Computed values

compound; space group; system; method; result
hexagonal Ta2RuAl3; P63/mmc, no. 194; -; r2SCAN meta-GGA; electronic density of states near the Fermi level (within about 0.4 eV) 0.607 states/eV per atom
orthorhombic Ti3VC3; Cmcm, no. 63; -; DFT (PBEsol); "electronic density of states near the Fermi level (within about 0.4 eV) 0.454 states/eV per atom; G_VRH 137.4 GPa; Hill-averaged Young's modulus 341.4 GPa; Poisson's ratio from the Hill-averaged bulk and shear moduli 0.243; isotropic aggregate V_P 8.964 km/s; shear sound speed (polycrystalline) 5.225 km/s"
orthorhombic Mo3VSe8; Pmm2, no. 25; S_Se center (site 2 of 4), 12.5% S; r2SCAN+D3(BJ); electronic density of states near the Fermi level (within about 0.4 eV) 0.331 states/eV per atom
ZnPbTi4N2; P-6m2; neutral Ti vacancy (site 1 of 2), 32-atom cell; HSE06 hybrid DFT; electronic density of states near the Fermi level (within about 0.4 eV) 0.440 states/eV per atom
tetragonal ZrVCu2Ge4; P4mm, no. 99; Ga_Ge center (next to 4 Cu and 4 V), 1 in 16; DFT-LDA; electronic density of states near the Fermi level (within about 0.4 eV) 0.366 states/eV per atom
MnFeSi4; P4/mmm; Pb substituting for Si (next to 4 Mn and 1 Si), 1 in 36; DFT (PBEsol); "electronic density of states near the Fermi level (within about 0.4 eV) 0.529 states/eV per atom; degree of spin polarisation around E_F -7.64 %; largest on-site spin moment 0.423 Bohr magnetons"
Ti2Al3; P4/m; -; r2SCAN meta-GGA; electronic density of states near the Fermi level (within about 0.4 eV) 0.562 states/eV per atom
La2CoGa10; I4/mmm; -; r2SCAN meta-GGA; electronic density of states near the Fermi level (within about 0.4 eV) 0.296 states/eV per atom